First-principles data

We ran r2SCAN on monoclinic Sc-Mg-Zn compound Sc<sub>3</sub>Mg<sub>2</sub>Zn<sub>2</sub> (C2/m) and found that its ρλ along the worst axis is 20.2 ×10⁻¹⁶ Ω m². When monoclinic CrNbS<sub>4</sub> (chromium niobium sulfide) (P2/m) is calculated with r2SCAN+rVV10, the ρλ along the worst axis is 568 ×10⁻¹⁶ Ω m². We ran r2SCAN on monoclinic Pd-Au-Sn compound PdAu<sub>2</sub>Sn<sub>2</sub> (C2/c) and found that its ρλ along the worst axis is 18.4 ×10⁻¹⁶ Ω m². We ran r2SCAN on LaScZn2 (P4/mmm) and found that its ρλ along the worst axis is 23.5 ×10⁻¹⁶ Ω m² and its transport spin polarisation is -36 %. We ran r2SCAN on rhombohedral La-Hf-Zn compound LaHfZn<sub>17</sub> (R3m) and found that its ρλ along the worst axis is 24.2 ×10⁻¹⁶ Ω m². When Zr2PdPt5 (Pbam) is calculated with r2SCAN, the ρλ along the worst axis is 59.2 ×10⁻¹⁶ Ω m². When rhombohedral Zn-Ga-Al compound Zn<sub>3</sub>Ga<sub>3</sub>Al (R-3) is calculated with r2SCAN, the ρλ along the worst axis is 8.74 ×10⁻¹⁶ Ω m². When CaLaPt10Sb2 (R-3) is calculated with r2SCAN, the ρλ along the worst axis is 25.5 ×10⁻¹⁶ Ω m². When rhombohedral Sr-Ag-Al compound SrAg<sub>2</sub>Al (R-3m) is calculated with r2SCAN, the ρλ along the worst axis is 34.2 ×10⁻¹⁶ Ω m². When hexagonal Sc-Mg-Al compound Sc<sub>5</sub>MgAl<sub>3</sub> (P6<sub>3</sub>/mcm) is calculated with r2SCAN, the ρλ along the worst axis is 50.1 ×10⁻¹⁶ Ω m² and the transport spin polarisation is 20 %. We ran r2SCAN on ZrNi5Si (P4/mmm) and found that its ρλ along the worst axis is 32.0 ×10⁻¹⁶ Ω m². We ran r2SCAN on orthorhombic Y-Ag-Al compound YAg<sub>2</sub>Al<sub>5</sub> (Immm) and found that its ρλ along the worst axis is 23.5 ×10⁻¹⁶ Ω m².